tetragonal PtNi4 (#87)
functional: r²SCAN
states at the Fermi level: 1.11 per eV per atom